AgNb3VS8 (silver niobium vanadium sulfide) in R3m, No. 160 | r2SCAN+rVV10 | magnetic moment 0.15 μB/atom
U2O2Cl4F in Cmmm | r2SCAN+U | electrons per atom (filled shells, Cl 3p) 5.3 | band centre from the valence band top (filled shells, Cl 3p) -2.98 eV | electrons per atom (filled shells, F 2p) 5.4 | band centre from the valence band top (filled shells, F 2p) -5.49 eV
intermetallic SrLa2Ir in R-3m, No. 166 | DFT (r2SCAN) | states at Fermi level with spin-orbit coupling 0.86 per eV per atom
BaAu2O4 (barium gold oxide) in I41/a, No. 88, carbon substitutional on oxygen | r2SCAN with HSE06 band edges (remark: further charges may be stable) | transition level above valence band (0/-1) 2.22 eV | transition level below conduction band (0/-1) 0.88 eV | transition level above valence band (-1/-2) 2.71 eV | transition level below conduction band (-1/-2) 0.39 eV
KU(BO3)2 in R-3, No. 148 | r2SCAN+U | other spins edge below the valence band top 0.83 eV | other spins edge above the conduction band bottom 0.48 eV
KNaNpBr6 in P-31c | r2SCAN+rVV10 | electron mass (in the ab plane) 41 m_e | electron mass (along c) 29 m_e
Ba2PdSn6 in P-3m1 | r2SCAN+SOC | volume 29.2 Å³/atom
YTi2CoIr in I4mm | DFT (r2SCAN) | field gradient Vzz (Co) -4.03 ×10²¹ V/m² | field gradient's asymmetry (Co) 0.00 | quadrupole coupling size (Co) 40.9 MHz | highest NQR line (Co) 8.77 MHz
Sr2Ca2As2O in I4/mmm, at 300 K | r2SCAN+rVV10 | cubic forces at classical thermal displacements percent of harmonic 15 | four phonon percent of heat carrying phonons scattering 12 | tunnelling percent of conductivity 3
Ni5(TeO3)4Cl2 in C2/c, No. 15 | r2SCAN+U+rVV10 | formation energy -1.18 eV/atom
intermetallic ZrPd6Al in P4/mmm, No. 123 | DFT (r2SCAN) | mean Bader basin volume (Zr) 12.3 Å³ | mean Bader basin volume (Pd) 17.0 Å³ | mean Bader basin volume (Al) 7.9 Å³
HgZn3S4 in R3m | DFT (r2SCAN) | theoretical smallest direct gap 1.245 eV
YIn3/AlN(000-1) | r2SCAN with HSE06 band edges (remark: this method failed its lab check) | electron barrier 2.02 eV | hole barrier 3.59 eV
intermetallic LaScGa2 in Fm-3m, No. 225 | DFT (r2SCAN) | states at the Fermi level per eV per atom of its element (La 5d) 0.42 | states at the Fermi level per eV per atom of its element (La 4f) 0.10 | states at the Fermi level per eV per atom of its element (Sc 3d) 0.65 | states at the Fermi level per eV per atom of its element (Ga 4s) 0.048 | states at the Fermi level per eV per atom of its element (Ga 4p) 0.25
Hf2Ta2O9 (hafnium tantalum oxide) in Amm2, No. 38 | DFT (r2SCAN) | volume 13.9 Å³/atom
C11H16N4O in P-1 | r2SCAN + spin-orbit coupling | r2SCAN gap with the coupling 3.87 eV
La2SnAs (lanthanum tin arsenide) in R-3m, No. 166 | DFT (r2SCAN) | formation energy -1.26 eV/atom
Ac2BiHO in I-4m2, No. 119 | DFT (r2SCAN) | permittivity at 633 nm (ε1) 15 | permittivity at 633 nm (ε2) 5.0
(10-11)-oriented intermetallic BaPd5 surface in P6/mmm, No. 191, top layer BaPd2, then Pd and, on the other side, top layer Pd, then Pd and Pd | DFT (r2SCAN) | mean surface energy 1.34 J/m² | mean tensile surface stress averaged over directions 1.3 N/m
K2BaCd2H8 (potassium barium cadmium hydride) in R-3m, No. 166 | r2SCAN shifted to the HSE06 gap | refractive index at long wavelengths 1.87 | electronic permittivity 3.51 | refractive index at 589 nm 1.94 | birefringence at long wavelengths 0.026 | birefringence at 589 nm 0.037 | Abbe number 18
Hf2CoAl4 in Cm | DFT (r2SCAN) | density 7.576 g/cm³ | mean distance to the nearest neighbour 2.617 Å | lattice constant a 10.36 Å | lattice constant b 3.124 Å | lattice constant c 7.185 Å | β of the conventional cell 98.98 °
tetragonal CuInS2(110)/monoclinic LaTaO4(100) interface | r2SCAN+rVV10 | work of separation 0.906 J/m² | shortest distance across 2.06 Å | interface dipole 1.62 eV
Y8CuSe4S3 in R-3m, No. 166 | DFT (r2SCAN) | states at the Fermi level per eV per atom of its element (Y 4d) 0.91 | states at the Fermi level per eV per atom of its element (Cu 3d) 0.11 | states at the Fermi level per eV per atom of its element (Se 4p) 0.12 | states at the Fermi level per eV per atom of its element (S 3p) 0.066
intermetallic Ni5Al6 in Immm, No. 71, (001)-plane biaxial strain: -1% | PET-OMat-S (machine-learned potential) | volume 12.6 Å³/atom
TiTcO4 (titanium technetium oxide) in I41md, No. 109 | r2SCAN+U | largest altermagnetic splitting 0.62 eV | mean altermagnetic splitting 0.138 eV | lead of the best altermagnetic order over the best other 5.5 meV per magnetic atom
intermetallic Ba6Pt2Au in P-31m, No. 162 | r2SCAN+rVV10 | width of hyperbolic range 0.00 eV | mean interband ε2 from 800 to 2500 nm 19
LiSnNO in R3m, No. 160 | hybrid DFT (HSE06) | theoretical smallest direct gap 2.237 eV
Rb4SiCN4 in C2/m, No. 12, in the unit cell of K4SiCN4 | DFT (r2SCAN) | mean distance to the nearest neighbour 1.958 Å | mean distance from the Rb site to its first shell of neighbours 2.925 Å
Y6Ag5Al in Cmmm | DFT (r2SCAN) (remark: metallic, and in good metals electrons carry most of the heat) | bulk over shear modulus 2.31 | longitudinal sound speed 4.19 km/s | transverse sound speed 2.19 km/s | mean sound speed 2.45 km/s | Debye temperature 254 K | minimum lattice thermal conductivity 0.58 W/(m K)
intermetallic WRu3 in Pmm2, No. 25 | WC | density of states within about 0.2 eV of the Fermi level 0.864 states/eV per atom | mean Fermi velocity 4.467 10⁵ m/s
β-dimagnesium diphosphate, lithium interstitial | hybrid DFT (HSE06) (remark: further charges may be stable) | transition level above valence band (+1/0) 6.29 eV | transition level below conduction band (+1/0) 1.21 eV
KInBrCl in P4mm | r2SCAN+rVV10 | electron effective mass 0.33 m_e